InAl7N8 (Cm), electrons by HSE06+SOC => Seebeck coefficient at 600 K (doping 1e+18 per cm³) -427 μV/K, Seebeck coefficient at 600 K (doping 1e+19 per cm³) -235 μV/K, Seebeck coefficient at 600 K (doping 1e+20 per cm³) -82 μV/K
NbVO5 (Pnma), holes by HSE06+SOC => Seebeck coefficient at 600 K (doping 1e+18 per cm³) 745 μV/K, Seebeck coefficient at 600 K (doping 1e+19 per cm³) 547 μV/K, Seebeck coefficient at 600 K (doping 1e+20 per cm³) 349 μV/K, Seebeck coefficient at 600 K (doping 1e+21 per cm³) 157 μV/K
ZnMo2O7 (P21), electrons by r2SCAN+SOC => Seebeck coefficient at 600 K (doping 1e+18 per cm³) -791 μV/K, Seebeck coefficient at 600 K (doping 1e+19 per cm³) -592 μV/K, Seebeck coefficient at 600 K (doping 1e+20 per cm³) -394 μV/K, Seebeck coefficient at 600 K (doping 1e+21 per cm³) -195 μV/K
Ag2HgGeTe3S (Cm), electrons by r2SCAN+SOC (remark: The undoped crystal's own electrons and holes change the coefficient by 10 μV/K or more up to 10¹⁸ per cm³ at 600 K and up to 10¹⁹ at 900 K, and the second set's often at heavier doping and lower temperature too. Those values hang on the gap, and on giving electrons and holes the same relaxation time. r2SCAN usually makes a gap too narrow. HSE06 gives these bands a gap of 0.62 eV) => Seebeck coefficient at 600 K (doping 1e+18 per cm³) -254 μV/K, Seebeck coefficient at 600 K (doping 1e+19 per cm³) -269 μV/K, Seebeck coefficient at 600 K (doping 1e+20 per cm³) -138 μV/K
C6H6KNaO7 (P-1), electrons by HSE06+SOC (remark: The electrons are so heavy that they may hop rather than move in bands, which the calculation assumes) => Seebeck coefficient at 600 K (doping 1e+18 per cm³) -764 μV/K, Seebeck coefficient at 600 K (doping 1e+19 per cm³) -566 μV/K, Seebeck coefficient at 600 K (doping 1e+20 per cm³) -367 μV/K, Seebeck coefficient at 600 K (doping 1e+21 per cm³) -170 μV/K
Ca3Ir(CN)3 (P63/m), holes by r2SCAN+SOC (remark: The undoped crystal's own electrons and holes change the coefficient by 10 μV/K or more up to 10¹⁸ per cm³ at 600 K and up to 10¹⁹ at 900 K, and the second set's often at heavier doping and lower temperature too. Those values, of which some even have their sign reversed, hang on the gap, and on giving electrons and holes the same relaxation time. r2SCAN usually makes a gap too narrow. HSE06 gives these bands a gap of 1.43 eV) => Seebeck coefficient at 600 K (doping 1e+18 per cm³) 793 μV/K, Seebeck coefficient at 600 K (doping 1e+19 per cm³) 608 μV/K, Seebeck coefficient at 600 K (doping 1e+20 per cm³) 409 μV/K, Seebeck coefficient at 600 K (doping 1e+21 per cm³) 208 μV/K
Zr2Pd2AlSb (I-42d), holes by r2SCAN+SOC (remark: The undoped crystal's own electrons and holes change the coefficient by 10 μV/K or more up to 10¹⁹ per cm³ at 600 K and up to 10²⁰ at 900 K, and the second set's often at heavier doping and lower temperature too. Those values, of which some even have their sign reversed, hang on the gap, and on giving electrons and holes the same relaxation time. HSE06 gives these bands a gap of 0.79 eV) => Seebeck coefficient at 600 K (doping 1e+18 per cm³) 258 μV/K, Seebeck coefficient at 600 K (doping 1e+19 per cm³) 563 μV/K, Seebeck coefficient at 600 K (doping 1e+20 per cm³) 375 μV/K, Seebeck coefficient at 600 K (doping 1e+21 per cm³) 179 μV/K
layered α-lithium metaaluminate, electrons by r2SCAN+SOC => Seebeck coefficient at 600 K (doping 1e+18 per cm³) -504 μV/K, Seebeck coefficient at 600 K (doping 1e+19 per cm³) -308 μV/K, Seebeck coefficient at 600 K (doping 1e+20 per cm³) -132 μV/K
bismuth oxysulfide (Bi2O2S) (I4/mmm), holes by HSE06+SOC => Seebeck coefficient at 600 K (doping 1e+18 per cm³) 837 μV/K, Seebeck coefficient at 600 K (doping 1e+19 per cm³) 639 μV/K, Seebeck coefficient at 600 K (doping 1e+20 per cm³) 440 μV/K, Seebeck coefficient at 600 K (doping 1e+21 per cm³) 239 μV/K
NaAlGe (P4/nmm), electrons by r2SCAN+SOC (remark: The undoped crystal's own electrons and holes change the coefficient by 10 μV/K or more up to 10²⁰ per cm³ at 300 K, up to 10²⁰ at 600 K and up to 10²⁰ at 900 K, and the second set's often at heavier doping and lower temperature too. Those values, of which some even have their sign reversed, hang on the overlap, and on giving electrons and holes the same relaxation time. r2SCAN can close a real gap. HSE06 gives these bands no gap) => Seebeck coefficient at 600 K (doping 1e+18 per cm³) 51 μV/K, Seebeck coefficient at 600 K (doping 1e+19 per cm³) 50 μV/K, Seebeck coefficient at 600 K (doping 1e+20 per cm³) 38 μV/K, Seebeck coefficient at 600 K (doping 1e+21 per cm³) -58 μV/K
K4ZnP2 (R-3m), holes by r2SCAN+SOC (remark: The undoped crystal's own electrons and holes change the coefficient by 10 μV/K or more up to 10¹⁸ per cm³ at 900 K, and the second set's often at heavier doping and lower temperature too. Those values hang on the gap, and on giving electrons and holes the same relaxation time. r2SCAN usually makes a gap too narrow. HSE06 gives these bands a gap of 1.69 eV) => Seebeck coefficient at 600 K (doping 1e+18 per cm³) 803 μV/K, Seebeck coefficient at 600 K (doping 1e+19 per cm³) 604 μV/K, Seebeck coefficient at 600 K (doping 1e+20 per cm³) 406 μV/K, Seebeck coefficient at 600 K (doping 1e+21 per cm³) 205 μV/K
WMo2Te4Se2 (P3m1), holes by r2SCAN+SOC (remark: The undoped crystal's own electrons and holes change the coefficient by 10 μV/K or more up to 10¹⁹ per cm³ at 600 K and up to 10²⁰ at 900 K, and the second set's often at heavier doping and lower temperature too. Those values, of which some even have their sign reversed, hang on the gap, and on giving electrons and holes the same relaxation time. r2SCAN usually makes a gap too narrow. HSE06 gives these bands a gap of 0.71 eV) => Seebeck coefficient at 600 K (doping 1e+19 per cm³) 405 μV/K, Seebeck coefficient at 600 K (doping 1e+20 per cm³) 238 μV/K, Seebeck coefficient at 600 K (doping 1e+21 per cm³) 109 μV/K